Simulation summary

compound	space group	method	result
As₃Se₂	R3̄m	r²SCAN, from the Fermi surface	r2SCAN mean plasma frequency ω_p 4.98 eV
Tb₂Ni₂Sn	Immm	r²SCAN	cell volume per atom 19.8 Å3/atom